LiMnFeO4 (Imma) by r²SCAN+rVV10 -> unit cell volume (Z = 4) 265.2 Å³
KHTeO3 (P21/c) by r²SCAN+rVV10 -> cell volume (24 atoms) 392.9 Å³, volume per atom 16.37 Å³
In2GaBSb4 (Pmm2) by HSE06 -> unit cell volume 229.3 Å³, number of formula units Z 1
MgZrSnO4 (P21/c) by r²SCAN+rVV10 -> unit-cell volume 387.8 Å³, number of formula units Z 4, volume per atom 13.85 Å³
Dion–Jacobson RbCa2Nb3O10 by HSE06 -> cell volume V (16 atoms) 229.3 Å³, volume per atom 14.33 Å³
In5Sb4Bi (I-4m2) by LDA -> volume of the conventional unit cell (20 atoms) 692.0 Å³, volume per atom 34.60 Å³
Ta2O5 (Pbam) by PET-OMat-S (machine-learned potential) -> conventional cell volume (Z = 2) 254.0 Å³, volume per atom 18.14 Å³
K3WO3F3 (R3) by PBEsol -> unit cell volume (hexagonal axes) 512.7 Å³, number of formula units Z 3, volume per atom 17.09 Å³
CaWF6 (Fm-3m) by PET-MAD-S 1.6 (machine-learned potential) -> unit cell volume 605.2 Å³, number of formula units Z 4, volume per atom 18.91 Å³
YSc3As4 (Cmmm) by r2SCAN -> conventional cell volume 346.3 Å³, number of formula units Z 2
Ba2SmInSe5 (Cmc21) by PBE -> volume of the unit cell (36 atoms) 1123 Å³, volume per atom 31.19 Å³
LaInHgTe3 (Cmcm) by PET-OMat-S (machine-learned potential) -> unit cell volume 849.9 Å³, number of formula units Z 4